First-principles data

Cu3O2Se (P-6m2)
functional: PET-MAD-S 1.6 (machine-learned potential)
unit cell volume (12 atoms): 163.2 Å³

CaV3O8 (P21/m, No. 11)
functional: r²SCANh
unit cell volume: 299.0 Å³
number of formula units Z: 2
volume per atom: 12.46 Å³

PtPdSi2 (Pm, No. 6)
functional: RPBE
unit cell volume (Z = 4): 248.5 Å³

chalcopyrite AgInS2 (I-42d, No. 122)
functional: GAM
unit cell volume (Z = 4): 422.4 Å³
volume per atom: 26.40 Å³